Calculations on monoclinic tungsten(VI) oxide [P21/c, monoclinic] with PBEsol yield a cell volume V of 438.0 Å³ and a number of atoms in the cell of 32.
Calculations on Zr6AlCrO2 [Amm2, orthorhombic] with PET-MAD-S 1.6 (machine-learned potential) yield a unit-cell volume of 338.0 Å³ and a number of atoms in the cell of 20.
Calculations on Na2ThF6 [P-62m, hexagonal] with r2SCAN yield a unit cell volume of 117.1 Å³ and a number of atoms in the cell of 9.
With r2SCAN, we obtain for LaNi2P2 [P4/nmm, tetragonal] a cell volume of 154.3 Å³ and a number of atoms in the cell of 10.
With LDA, we obtain for PtPb2 [P31m, trigonal] a unit cell volume of 219.0 Å³ and a number of formula units Z of 3.
With PBEsol, we obtain for VRhSb [F-43m, cubic] a unit-cell volume of 216.1 Å³, a number of atoms in the cell of 12 and a volume per atom of 18.01 Å³.
Calculations on SrIrGe2 [R-3m, rhombohedral] with r2SCAN yield a volume of the unit cell (hexagonal axes) of 254.7 Å³ and a number of formula units Z of 3.
With r2SCAN, we obtain for Al (aluminum) a conventional cell volume of 63.49 Å³ and a number of atoms in the cell of 4.
Calculations on AsNO [Cc, monoclinic] with SevenNet-l3i5+D3(BJ) (machine-learned potential) yield a volume of the conventional unit cell of 178.4 Å³, a number of atoms in the cell of 12 and a volume per atom of 14.87 Å³.
With r2SCAN+U, we obtain for Np2PuO6 [Immm, orthorhombic] a unit cell volume (Z = 2) of 240.1 Å³.
Calculations on PdTl2Pb [Cmce, orthorhombic] with r2SCAN yield a unit cell volume of 826.2 Å³, a number of atoms in the cell of 32 and a volume per atom of 25.82 Å³.
Calculations on CdHgS2 [R3m, rhombohedral] with AM05+U yield a conventional cell volume (hexagonal axes, 24 atoms) of 610.0 Å³.
With HSE06, we obtain for Zr2PdPt3Al2 [P3m1, trigonal] a cell volume of 136.3 Å³, a number of atoms in the cell of 8 and a volume per atom of 17.04 Å³.
Calculations on Y2Mg3Cd5 [Amm2, orthorhombic] with PET-MAD-S 1.6 (machine-learned potential) yield a unit cell volume (20 atoms) of 484.8 Å³ and a volume per atom of 24.24 Å³.
Calculations on MgInF5 [C2/c, monoclinic] with r2SCAN yield a unit cell volume (28 atoms) of 399.3 Å³.
Calculations on Ni2CuIn [Fm-3m, cubic] with HSE06 yield a conventional cell volume (16 atoms) of 209.3 Å³.
Calculations on Au3Pd7 [C2/m, monoclinic] with PBEsol yield a unit cell volume (20 atoms) of 305.1 Å³.
With SevenNet-0 (machine-learned potential), we obtain for RbCdF3 [Pm-3m] a volume of the unit cell of 91.60 Å³ and a number of formula units Z of 1.
Calculations on ScTaIr2 [Pm, monoclinic] with r2SCAN yield a conventional cell volume (Z = 1) of 65.80 Å³ and a volume per atom of 16.45 Å³.
Calculations on Mg24Zn4V3MoO32 [P4/mmm, tetragonal] with r2SCAN+U yield a unit cell volume (64 atoms) of 611.2 Å³.
Calculations on Cd2ZnO3 [Imm2] with r2SCAN yield a volume of the conventional unit cell of 175.4 Å³, a number of atoms in the cell of 12 and a volume per atom of 14.62 Å³.
With PBEsol, we obtain for orthorhombic nickel diselenide a unit-cell volume (Z = 2) of 103.5 Å³.
Calculations on PtPdV6Si4 [Pm] with HSE06 yield a unit cell volume (12 atoms) of 158.9 Å³.
With r2SCAN+rVV10, we obtain for NbHTe2 [P63/mmc, hexagonal] a unit cell volume of 167.8 Å³ and a number of formula units Z of 2.
Calculations on rock-salt magnesium sulfide [Fm-3m, cubic] with PBE+D3 yield a cell volume (Z = 4) of 140.1 Å³.
Calculations on sylvanite (AgAuTe4) with optB88-vdW yield a unit-cell volume (Z = 2) of 347.5 Å³.
Calculations on La2Sb4O8BrCl [I4/mmm, tetragonal] with PBEsol yield a volume of the unit cell (32 atoms) of 528.9 Å³.
Calculations on NiPd4Al5 [P4/mmm, tetragonal] with r2SCAN yield a conventional cell volume (Z = 1) of 137.2 Å³.
With r2SCAN+SOC, we obtain for W2Co3Al [Cmmm, orthorhombic] a cell volume V of 148.3 Å³, a number of formula units Z of 2 and a volume per atom of 12.36 Å³.
With HSE06, we obtain for IrCo2PdGa4 [R-3m, rhombohedral] (remark: doubtful) a unit cell volume (hexagonal axes, 24 atoms) of 326.1 Å³ and a volume per atom of 13.59 Å³.
Calculations on InGa3NAs3 [Pmm2, orthorhombic] with PBE yield a unit cell volume (8 atoms) of 172.3 Å³ and a volume per atom of 21.54 Å³.
Calculations on HgCd35Te24Se12 [P-4m2, tetragonal] with r2SCAN+rVV10 yield a unit cell volume of 2318 Å³ and a number of atoms in the cell of 72.